Calculated properties

Nb15Ru in Pm-3m was studied in r²SCAN, where its n(Nb 4d) per atom summed over filled states equals 4.2, its occupied Nb 4d band center relative to the Fermi level equals -1.71 eV, its n(Ru 4d) per atom summed over filled states equals 7.2 and its occupied Ru 4d band center relative to the Fermi level equals -2.59 eV.
the gallium niobate (110) surface in Pnc2 (thickness t = 8.5 Å) was studied in LAK, where its surface EA equals 4.82 eV.
Neutral V_Ti in Ti3Ge in I-4 (8g (0.18, 0.72, 0.49), titanium-rich growth) was studied in r²SCAN, where its formation energy without structural relaxation equals 2.81 eV and its change in net magnetic moment equals 3.2 Bohr magnetons.
Y2Ni2Ga in Immm was studied in r²SCAN, where its gallium electric field gradient (Vzz) equals 4.67 ×10²¹ V/m², its (Vxx − Vyy)/Vzz at the Ga site equals 0.81, its unsigned quadrupole coupling constant (QCC) of Ga equals 19.3 MHz and its highest pure quadrupole resonance frequency of gallium equals 10.7 MHz.
the Sr3NBi (11-20) surface in P6_3/mmc (thickness t = 10.9 Å) was studied in GGA-PBEsol, where its specific surface energy equals 0.70 J m-2.
AuHfN in R-3m was studied in r²SCAN, where its ε′(633 nm) equals 20 and its ε2 at 633 nm equals 25.
monoclinic HfS3 (001) on top of tetragonal BaTiO3 (110) was studied in r²SCAN+rVV10 with HSE06 band edges, where its ΔEv (HfS3 relative to BaTiO3) equals 0.47 eV and its ΔEc (HfS3 relative to BaTiO3) equals -0.87 eV.
InSbSe2 in R-3m was studied in r²SCAN+rVV10, where its formation enthalpy equals -0.32 eV atom⁻¹.
Within r²SCAN, ordered LaMg0.75Zn0.25 in P4/mmm is found to have an average Bader volume of La of 30.9 Å3, an average Bader volume of Mg of 29.4 Å3 and an average Bader volume of Zn of 29.2 Å3.
diyttrium carbide in P6_3/mmc was studied in r²SCAN, where its ⟨ε2^inter⟩ (800–2500 nm) equals 10.
Sr2SnTeSe5 in Cmc2_1 was studied in r²SCAN+rVV10, where its n(Sn 5s) per atom summed over filled states equals 1.4, its occupied Sn 5s band center relative to the Fermi level equals -7.77 eV, its n(Sn 5p) per atom summed over filled states equals 2.1, its n(Te 5s) per atom summed over filled states equals 1.9, its occupied Te 5s band center relative to the Fermi level equals -11.96 eV and its n(Te 5p) per atom summed over filled states equals 3.6.
Within r²SCAN, LiHF2 in R-3m (remark: doubtful: two programs disagree under PBEsol) is found to have a static dielectric constant of 10.7.
CaSn2Te3 in P-3m1 was studied in PET-OMat-S (machine-learned potential) (remark: without LO-TO splitting), where its highest Γ-point phonon frequency equals 174 1/cm.
Within HSE12s, the Mg3S2Se (100) surface in Immm (thickness t = 7.4 Å) is found to have a surface EA of 3.26 eV.
Within r²SCAN, PdGaO2 in R-3m is found to have a shear modulus μ of 79.0 GPa, an elastic modulus (E) of 208 GPa, a Poisson's ratio of 0.32, a volumetric mass density of 7.66 g cm⁻³, an incompressibility K of 183 GPa and a universal anisotropy factor AU of 1.9.
Within optB86b-vdW, Ca2Dy15I16Cl31 in P1 (remark: 4f moments left out) is found to have a magnetization M of 0.00 μB/atom.
Within HSE, BaGa2Te2Se2 in Cccm is found to have an optical permittivity ε_opt of 6.23, an optical refractive index of 2.50, a birefringence of 0.448, a sub-bandgap reflectance of 0.183 and an electronic polarizability of 34.1 Å³ per formula unit.
Within GGA-PBEsol, VMo2 in I4/mmm (remark: without LO-TO splitting) is found to have a highest Γ-point phonon frequency of 301 1/cm.
Within r²SCAN, the hexagonal close-packed rhenium (10-11) surface (Re termination above Re) is found to have a shift of the outer Re atoms toward the vacuum, relative to the slab midplane of -0.07 Å.
Zn2TeCl2 in C2/m was studied in HSE06+D3(BJ), where its average volume per atom equals 23.3 Å^3/atom.
Co2Al2S5 in C2 was studied in r²SCAN (remark: the magnetic order is undecided), where its magnetization M equals 0.33 μB/atom.
Within r²SCAN, ordered CaIn2.5Ga0.5 in I4/mmm is found to have an unsigned quadrupole coupling constant (QCC) of Ga of 16.9 MHz and a highest pure quadrupole resonance frequency of gallium of 8.46 MHz.
C16H24Cl6N2Pt in P-1 was studied in r²SCAN+rVV10, where its nearest-neighbour bond length d(N–H) equals 1.03 Å, its nearest-neighbour bond length d(H–C) equals 1.08 Å, its nearest-neighbour bond length d(N–C) equals 1.35 Å, its distance between nearest carbon atoms equals 1.38 Å, its nearest-neighbour bond length d(H–Cl) equals 2.25 Å and its nearest-neighbour bond length d(Pt–Cl) equals 2.33 Å.
Within r²SCAN, NH4AlBP2O8(OH) in P2_1/c is found to have a calculated direct gap Eg^dir of 6.10 eV.
A freestanding sheet of Ag2HfCl6 was studied in GGA-PBEsol, where its IP equals 6.67 eV.
Within r²SCAN, Ca2PdPt3 in R-3m is found to have a ħω_p of 4.56 eV, an rms Fermi velocity ⟨v_F²⟩^(1/2) of 4.77 ×10⁵ m/s, a ρ0λ product of 12.2 ×10⁻¹⁶ Ω m², a minimum plasma frequency of 4.20 eV, a largest intraband plasma frequency of 4.73 eV and a product of resistivity and electron mean free path along the most favourable axis of 11.3 ×10⁻¹⁶ Ω m².
Cu2MnGaS4 in I-42m was studied in r²SCAN, where its ratio of absorption cross-section to particle volume for a small sphere suspended in water at wavelengths of 400 to 700 nm equals 3.3 μm²/μm³ and its ratio of absorption cross-section to particle volume for a small sphere suspended in water at wavelengths of 700 to 1350 nm equals 16 μm²/μm³.
Within r²SCAN, V3PtN in C2/m is found to have a density of states at the Fermi level of 0.76 per eV per atom.
RaNiF4 in Cmc2_1 was studied in r²SCAN+U, where its a-axis electron effective mass equals 5.9 m0 and its electron effective mass along the c axis equals 10 m0.
La5Co2Ag in I4/mcm was studied in r²SCAN, where its average Bader volume of La equals 27.3 Å3, its average Bader volume of Co equals 24.3 Å3 and its average Bader volume of Ag equals 34.7 Å3.
Within HSE, Pt_C in cubic diamond (carbon) is found to have a (-/2-) thermodynamic transition level above the valence band edge of 5.10 eV and a (-/2-) thermodynamic transition level below the conduction band edge of 0.20 eV.
Within r²SCAN, La3Mg7Al4 in C2/m is found to have a n(La 5d) per atom summed over filled states of 2.5, an occupied La 5d band center relative to the Fermi level of -1.53 eV, a n(La 4f) per atom summed over filled states of 0.1, an occupied La 4f band center relative to the Fermi level of -1.05 eV, a n(Al 3p) per atom summed over filled states of 3.1 and an occupied Al 3p band center relative to the Fermi level of -1.64 eV.